Q: What does r2SCAN give for Hf2V3Co (No. 166)?
A: The shear elastic modulus is 69 GPa and the Young's modulus of elasticity is 183 GPa.

Task: estimate the HSE12s+SOC result for the (010) facet of La3ScO6 (No. 38) (4.7 Å thick film) (remark: doubtful: it includes the strain energy of another functional's geometry).
Answer: surface energy 2.1 J m⁻²

Task: estimate the r2SCAN+rVV10 result for C7H3BrFNO3 (No. 4).
Answer: VB1–VB2 splitting 0.12 eV

Q: What does r2SCAN give for Ti2AgAl (No. 123)?
A: The average Bader volume of Ti is 12.6 Å³, the average Bader volume of Ag is 24.2 Å³ and the average Bader volume of Al is 16.9 Å³.

Task: estimate the r2SCAN+rVV10 result for YPSe4 (No. 14).
Answer: me* along b 0.65 m0, electron mass 15° off the ab-plane normal 0.86 m0 and effective mass mn* for electrons 15° away from the a axis 1.3 m0

Task: estimate the r2SCAN result for La2Ir4Ge3P (No. 115).
Answer: EFG tensor eigenvalue Vzz for La -2.05 ×10²¹ V/m², electric field gradient asymmetry η at the lanthanum nucleus 0.10, magnitude of the La quadrupole coupling constant 10.2 MHz, position of the highest-frequency peak in the lanthanum NQR spectrum 2.19 MHz, EFG tensor eigenvalue Vzz for P -2.33 ×10²¹ V/m² and electric field gradient asymmetry η at the phosphorus nucleus 0.00

Task: estimate the r2SCAN+rVV10 result for RbH2SI (No. 51).
Answer: avg. Bader charge (Rb) 0.84 e, avg. Bader charge (H) 0.04 e, avg. Bader charge (S) -0.17 e and avg. Bader charge (I) -0.75 e

Task: estimate the PBEsol result for Ti6AgGe (No. 187).
Answer: formation energy -0.2 eV per atom

Q: What does PBEsol give for Bi substituting for As in Pa3As4 (I-43d) (1 in 16)?
A: The energy of substitution is 2.0 eV.

Q: What does r2SCAN+U give for a disordered solid solution of VxRh1−xO2 (x = 0.5) (No. 51)?
A: The mean abs. μ_spin in Rh spheres is 0.29 μ_B and the mean abs. μ_spin in V spheres is 0.71 μ_B.

Task: estimate the r2SCAN result for Hf4MnBi2 (No. 140).
Answer: magnitude of the Mn quadrupole coupling constant 8.16 MHz, position of the highest-frequency peak in the manganese NQR spectrum 2.45 MHz, EFG tensor eigenvalue Vzz for Bi 23.4 ×10²¹ V/m², electric field gradient asymmetry η at the bismuth nucleus 0.18, magnitude of the Bi quadrupole coupling constant 238 MHz and position of the highest-frequency peak in the bismuth NQR spectrum 39.6 MHz

Q: What does r2SCAN give for Mg2ZrCr (P21/m)?
A: The largest local moment is 3.15 μ_B, the saturation magnetization is 0.00 T, the absolute value of the spin polarization at EF is 0.00 % and the energy gain of the FM state over the most stable alternative spin configuration is -98 meV per magnetic atom.